r²SCAN+rVV10 gives K2SbCl5 (P2_1/c, #14) an occupation n_3p per K atom of 6.0, a centroid of the occupied K 3p PDOS (E_VBM = 0) of -11.79 eV, an occupation n_5s per Sb atom of 1.9, a centroid of the occupied Sb 5s PDOS (E_VBM = 0) of -6.98 eV, an occupation n_5p per Sb atom of 2.0 and an occupation n_3p per Cl atom of 5.6. r2SCAN gives AuTi2Mg (F-43m, #216) a highest magnetic moment on any atom of 1.50 μ_B, a μ0M of 0.51 T, an absolute spin polarisation at the Fermi level of 49 % and an energy advantage of parallel spin alignment over the best alternative arrangement of 66 meV per magnetic atom. r2SCAN gives BaRh2Ge2 (I4/mmm) a bare Drude plasma energy of 3.17 eV, a minimum Drude plasma frequency over polarization directions of 2.73 eV, an αs (opaque sample) of 50 %, a luminous transmittance of a 10 nm thick film of 32 % and a mean imaginary dielectric constant ε₂ due to interband transitions at wavelengths of 800 to 2500 nm of 21. r2SCAN predicts that NiPd2Te4 (C2/m) has a modulus of elasticity in shear of 27.8 GPa, an E-modulus of 75.2 GPa, a ν of 0.35, a D_calc of 8.33 g cm⁻³, a bulk modulus of 83.0 GPa and a universal elastic anisotropy index of 0.66. Experimentally, unstrained CdGeP2 (chalcopyrite, I-42d) has a band gap of 1.72 eV. LDA gives chalcopyrite CdGeP2 (I-42d) (+3% biaxial strain in the (001) plane) a calculated electronic band gap of 0.5 eV. ensemble Monte Carlo (on r²SCAN's valleys corrected by HSE06) predicts that CuAlS2 (P-4m2) (bands: hse06, direction: fastest, kelvin: 300, field: 100, length: 50) has an electron mobility parallel to the electric field (Monte Carlo) of 600 cm² V⁻¹ s⁻¹. r2SCAN gives Zn2Pt3Ta (P4/mmm, #123) a magnitude of e²qQ/h at the Zn site of 3.30 MHz and a highest zero-field quadrupole resonance frequency of the Zn nuclei of 0.991 MHz. PBEsol predicts that Au2SrBa4S7O (Cm, #8) has an atomic volume of 25 Å³ per atom. Experiment gives NbLaO4 (C2/c) a bulk modulus of 111 GPa. r2SCAN gives NbLaO4 (P2/c, #13) a B0 of 144 GPa. r2SCAN gives N on O's site next to interstitial H in cubic Sc2O3 (Ia-3) a pairing energy ((N_O–H_i)⁺³ from N_O⁺² + H_i⁺¹, positive = bound) of -0.30 eV, a pairing energy ((N_O–H_i)⁰ from N_O⁻¹ + H_i⁺¹, positive = bound) of 1.53 eV and a pairing energy ((N_O–H_i)⁻² from N_O⁻¹ + H_i⁻¹, positive = bound) of -0.18 eV. r2SCAN predicts that GaIrAg2 (Amm2, #38) has an E_form of -0.2 eV atom⁻¹. r²SCAN+rVV10 gives amorphous Ge7Te54S39 (remark: a learned potential made the glass) a harmonic lattice specific heat CV at 100 K of 0.201 J/g·K, a harmonic lattice specific heat CV at 150 K of 0.235 J/g·K, a harmonic lattice specific heat CV at 200 K of 0.254 J/g·K, a harmonic lattice specific heat CV at 250 K of 0.264 J/g·K, a harmonic lattice specific heat CV at 300 K of 0.271 J/g·K and a harmonic lattice specific heat CV at 400 K of 0.278 J/g·K. PBEsol gives a Pb-on-Sb substitution (5-fold site) in Ir4MgSr2Sb3 (P-4m2, #115) (1 in every 12 substituted) a substitution energy of 1.2 eV. PET-OMat-S (machine-learned potential) gives AlCoIrZr (F-43m, #216) a lowest optical phonon frequency at Γ (imaginary shown as negative) of 155.4 cm^-1. the study of a defect (r²SCAN+rVV10, against HSE06's band edges) gives the H interstitial in Be5Cu9AgSi5Te20 (I-4, #82) a defect formation energy E_f (EF at midgap, most favorable chemical potentials) of 1.56 eV. r2SCAN gives PbCo2Fe (Fm-3m, #225) a net magnetization of 1.5 μB/atom. r²SCAN with HSE06 band edges predicts that a Nb-on-Ti substitution in Sn9TiO20 (C2/m, #12) (remark: further charges may be stable; Its formation energy is below zero at every Fermi level, so either the crystal takes up this defect in bulk, or a competing phase that would limit it isn't listed) has a (+1/0) CTL above the VBM of 2.64 eV. r2SCAN predicts that ScP5 (P2_1/m, #11) has a centroid of the Sc-projected phonon DOS of 196 cm^-1 and a centroid of the P-projected phonon DOS of 305 cm^-1. HISS gives B2 InRh ((110)-plane biaxial strain: -1.6%) (remark: without LO-TO splitting) a maximum zone-center phonon frequency (no LO-TO splitting) of 205 cm^-1. HSE06 gives CClF3 (Cmc2_1, #36) a calculated electronic band gap of 8.4 eV. r²SCAN+rVV10 predicts that VNiTe2 (Cmce, #64) has a magnitude of e²qQ/h at the V site of 2.96 MHz and a highest zero-field quadrupole resonance frequency of the V nuclei of 0.628 MHz. r2SCAN predicts that Ti12Zn3Sn (Pmmm) has a DOS at EF with SOC of 0.61 per eV per atom. PET-OMat-S+D3(BJ) (machine-learned potential) predicts that Al3GaN3P (Amm2, #38) (remark: without LO-TO splitting) has a maximum zone-center phonon frequency (no LO-TO splitting) of 614 cm^-1. r²SCAN shifted to the HSE06 gap predicts that Zn2VO5H (Pnma, #62) has an index of refraction along a at a wavelength of 589 nm of 2.06, a nb(589 nm) of 2.04 and a c-axis refractive index at 589 nm of 2.06. r²SCAN with HSE06 band edges predicts that an Al-on-Zn substitution in MgZn2As2O8 (P2_1/c, #14) (growth conditions giving the lowest defect formation energy) has a midgap formation energy of 0.00 eV. DD-RSH-CAM gives a Se antisite on the Cd site in Cd4Te3Se (P-43m, #215) a (+2/+1) CTL above the VBM of 0.10 eV, a (+2/+1) CTL below the CBM of 1.74 eV, a (+1/0) CTL above the VBM of 0.36 eV, a (+1/0) CTL below the CBM of 1.48 eV, a (0/−2) CTL above the VBM of 1.66 eV and a (0/−2) CTL below the CBM of 0.18 eV. r2SCAN gives Pd6NbTi (P4/mmm, #123) a minimum niobium–palladium bond distance d_min of 2.77 angstrom, a nearest-neighbour Pd–Pd distance of 2.77 angstrom and a minimum titanium–palladium bond distance d_min of 2.77 angstrom. r2SCAN gives BaCu2Ge2O7 (Pnma) an energy separation to the next valence band of the same spin of 0.00 eV. r²SCAN+rVV10 gives In4GeSb2Te (I-42m, #121) (at a temperature of 600 K) a lattice thermal conductivity (kL) of 2.6 W m⁻¹ K⁻¹, a lattice thermal conductivity κl in the absence of isotopic disorder of 2.6 W m⁻¹ K⁻¹, a κph with boundary scattering for 100 nm grains of 1.6 W m⁻¹ K⁻¹, a thermal diffusivity due to phonons of 2.1 mm²/s, an isochoric heat capacity per unit volume of 1.23 MJ/(m³ K) and an anharmonic phonon linewidth as a percentage of phonon frequency (weighted by heat capacity) of 3.7. r2SCAN gives Sr2PdCu4Si3 (P-4m2) a CIE 1976 lightness of 77, an a* coordinate in CIELAB color space of 6, a color parameter b* of 1 and a CIELAB chroma of 6. HSE06 predicts that Tb4Si2O7S3 (I4_1/amd, #141) (remark: 4f levels left out) has a calculated direct gap Eg^dir of 3.61 eV. r2SCAN predicts that Al4Zn2Sr3 (P-6m2, #187) has a R(450 nm) of 46 %, a R(550 nm) of 52 %, a R(633 nm) of 60 % and a R(650 nm) of 61 %.